Computed values

DFT (r2SCAN) run on orthorhombic YGe3 (131) in Cmcm, no. 63, terminated by 2 Ge over Ge finished: specific surface energy = 0.9 J/m^2
DFT (LDA) run on rhombohedral GaInNAs (11-20) in R3m, no. 160, 3.7 Å film (remark: doubtful: it includes the strain energy of another functional's geometry) finished: specific surface energy = 0.4 J/m^2
DFT (r2SCAN) run on tetragonal InCd3Ag3 (107) in I4mm, no. 107 finished: specific surface energy = 0.7 J/m^2
PET-OMAD-S (machine-learned potential) run on cubic GaAgPtMg (110) in F-43m, no. 216, 8.9 Å film finished: specific surface energy = 0.9 J/m^2
DFT (r2SCAN) run on orthorhombic RuSc3C4 (001) in Immm, no. 71 finished: specific surface energy = 1.9 J/m^2
r2SCAN+rVV10 run on GeSb2Te4 in Pbam, (010) surface, ending in Te over Sb finished: specific surface energy = 0.2 J/m^2
DFT (r2SCAN) run on orthorhombic Hf2Si (dihafnium silicide) in Fddd, no. 70, (100) surface plane finished: specific surface energy = 2.3 J/m^2
PET-OMat-S (machine-learned potential) run on cubic Zn2HfMg (110) in Fm-3m, no. 225, 4.6 Å film finished: specific surface energy = 1.0 J/m^2
DFT (r2SCAN) run on orthorhombic KSCN (potassium thiocyanate) in Pbcm, no. 57, (112) surface plane finished: specific surface energy = 0.1 J/m^2
PET-OMat-S (machine-learned potential) run on RhNiZn2 in Fm-3m, (110) surface, 4.1 Å film finished: specific surface energy = 1.4 J/m^2
DFT (r2SCAN) run on cubic AlCrV2 (311) in F-43m, no. 216 finished: specific surface energy = 2.4 J/m^2
DFT (r2SCAN) run on BaNiSi2 in Pmmn, (010) surface, ending in Si over BaNi finished: specific surface energy = 1.1 J/m^2
r2SCAN+rVV10 run on Pd20Te7 in R-3, (2-1-13) surface finished: specific surface energy = 1.2 J/m^2
r2SCAN+rVV10 run on PbSe2 in I4/mcm, (112) surface, ending in Se over Pb2Se2 finished: specific surface energy = 0.4 J/m^2
MACE-MPA-0 (machine-learned potential) run on rhombohedral ZnCdSe2 (11-20) in R3m, no. 160, 4.1 Å film finished: specific surface energy = 0.2 J/m^2
DFT (r2SCAN) run on RbTbS2 in R-3m, (10-11) surface finished: specific surface energy = 0.6 J/m^2